DFT results

* MgMnF6 in P-31c: r2SCAN+U me* 47.00 m0